Calculated properties

1. baddeleyite (O2Zr), complex formed by Si on the Zr site and N on the O site: r2SCAN meta-GGA (remark: N_O–Si_Zr(+5) can rearrange into a lower defect; N_O–Si_Zr(+5) may not be converged; N_O–Si_Zr(+4) has rearranged away from the named sites) (5+/4+) defect level above the top of the valence band 0.27 eV
2. low quartz (O2Si), Bi on the Si site: r²SCAN with HSE06 band edges (0/−) defect level above the top of the valence band 3.91 eV, (0/−) defect level below the bottom of the conduction band 3.87 eV
3. amorphous TiO2, interstitial Au, mean of the individual site values: r2SCAN meta-GGA (remark: the same calculation in HSE06 failed its lab check; a learned potential made the glass) (3+/2+) defect level above the top of the valence band 1.38 eV, (2+/+) defect level above the top of the valence band 1.04 eV, (+/0) defect level above the top of the valence band 2.83 eV, (0/−) defect level above the top of the valence band 2.78 eV, (3+/+) defect level above the top of the valence band 1.21 eV, (+/−) defect level above the top of the valence band 2.80 eV
4. cubic In2O3, complex formed by N on the O site and Mg on the In site: r2SCAN meta-GGA (2+/+) defect level above the top of the valence band 1.16 eV, (+/−) defect level above the top of the valence band 1.51 eV
5. HfO4Si (#141), Ti on the Hf site: PBE0 (+/0) defect level above the top of the valence band 0.48 eV, (0/−) defect level above the top of the valence band 4.17 eV, (−/2−) defect level above the top of the valence band 6.77 eV
6. AsS2 (#4), F on the S site, 2a position with (x, y, z) = (0.32, 0.51, 0.44): HSE06 hybrid DFT (+/−) defect level above the top of the valence band 1.33 eV, (+/−) defect level below the bottom of the conduction band 0.72 eV
7. zinc-blende GeSi (#216), complex formed by a Ge monovacancy and B on the Si site, ordered alloy: HSE06 hybrid DFT (remark: B_Si–v_Ge(0) can rearrange into a lower defect; B_Si–v_Ge(-1) can rearrange into a lower defect) (0/−) defect level above the top of the valence band 0.47 eV, (0/−) defect level below the bottom of the conduction band 0.63 eV
8. AlBCu2S4 (#82), B monovacancy: HSE06 hybrid DFT (−/2−) defect level above the top of the valence band 1.21 eV, (−/2−) defect level below the bottom of the conduction band 1.79 eV, (2−/3−) defect level above the top of the valence band 1.72 eV, (2−/3−) defect level below the bottom of the conduction band 1.28 eV